First-principles data

1. orthorhombic ZnNiO(AsO$_4$) [Pnma]: r2SCAN+U shifted to the HSE06 gap long-wavelength limit of the optical refractive index n$_∞$ 2.12, optical permittivity ε$_{opt}$ 4.48, n at 589 nm 2.37, birefringence Δn at long wavelengths 0.274, birefringence value (Δn) at λ = 589 nm 0.432, photon energy at which the direct absorption coefficient reaches 1 μm⁻¹ 2.31 eV
2. orthorhombic FeSeS [Pmn2$_1$]: PBEsol G$_H$ 118.0 GPa, aggregate Young's modulus Y (VRH) 281.8 GPa, Poisson's ratio from the Hill-averaged bulk and shear moduli 0.194, speed of sound (longitudinal, polycrystalline) 6.965 km/s, aggregate shear-wave velocity V$_S$ 4.289 km/s
3. rhombohedral SrMn(SO$_4$)$_2$ [R$\bar{3}$]: r2SCAN+U averaged Sr self-IFC 64 N/m, averaged Mn self-IFC 126 N/m, averaged S self-IFC 1246 N/m, averaged O self-IFC 360 N/m
4. cubic ScAuGe [F$\bar{4}$3m]: r2SCAN specific isochoric heat capacity c$_v$ at T = 298 K 0.224 kJ/(kg K)
5. orthorhombic Sc$_2$NiS [Cmcm]: r2SCAN intensity reflection coefficient at 450 nm 40 %, intensity reflection coefficient at 550 nm 43 %, intensity reflection coefficient at 633 nm 50 %, intensity reflection coefficient at 650 nm 51 %
6. cubic AcRhO$_3$ [Pm$\bar{3}$m]: r2SCAN volume per atom 12.9 Å³/atom
7. BaAl4O7 [Pmn21], O vacancy, site 4b at 0.13 0.73 0.83: r2SCAN with HSE06 band edges (remark: further charges may be stable) (2+/0) level relative to the valence band maximum 3.87 eV, (2+/0) level's depth below the conduction band minimum 2.19 eV
8. cubic MgTiFe$_4$ [F$\bar{4}$3m], uniaxial strain ε = +0.5% along [111]: r2SCAN+rVV10 (remark: doubtful) electronic density of states near the Fermi level (within about 0.2 eV) 0.979 states/eV per atom, spin polarization near E$_F$ -65.33 %, highest spin moment of any atom 2.501 Bohr magnetons, atomic orbital magnetic moment (most magnetic element) 0.047 Bohr magnetons, ΔE vs. the undeformed cell 0.175 meV atom⁻¹, uniaxial tensile stress (negative in compression) 0.972 GPa
9. trigonal PbThI$_6$ [P$\bar{3}$1c]: r2SCAN+rVV10 nearest-neighbour bond length d(Th–I) 3.07 Å, nearest-neighbour bond length d(Pb–I) 3.21 Å
10. orthorhombic PbAg$_2$GeO$_4$ [I222]: r2SCAN ΔH$_f$ -1.05 eV per atom
11. orthorhombic ordered Ga$_{0.4}$Al$_{0.6}$P$_{0.8}$As$_{0.2}$ [Imm2], under biaxial strain of -2.4% in the (010) plane: PBEsol (remark: doubtful) static k value 11.4
12. orthorhombic ordered Zr$_{0.5}$Ti$_{0.5}$Si [Pmc2$_1$]: r2SCAN ΔH$_f$ -0.84 eV per atom
13. CaRh6As4 [P-6m2]: r2SCAN superconducting gap Δ 0.21 meV, relative spread of SC gap values 45 %, London magnetic penetration depth 79 nm, ξ 220 nm, electronic specific heat coefficient γ including electron-phonon enhancement 19 mJ/(K² mol of formula units), N_↑(E$_F$) + N_↓(E$_F$) 0.49 per eV per atom
14. shcherbinaite (vanadia), lithium in an interstitial position, under the most favorable growth conditions for the defect: r2SCAN+rVV10 with HSE06 band edges (remark: further charges may be stable) energy of defect formation with the Fermi level at the gap centre -0.58 eV
15. Ni2InAl [P4/mmm]: r2SCAN bulk modulus K 152 GPa
16. orthorhombic CsAgTe [Pmma]: QSGW with the vertex bandgap E$_g$ (QSGW + vertex) 3.13 eV, minimum direct band gap from QSGW with vertex corrections 3.13 eV